First-principles data

When Y₃As₂Se (Immm) is calculated with r2SCAN meta-GGA, the shear modulus is 56 GPa and the Young modulus is 138 GPa.